Computed values

[r2SCAN+U] La3Mo2O10 (P1): volume of the conventional unit cell (15 atoms) = 215.4 Å³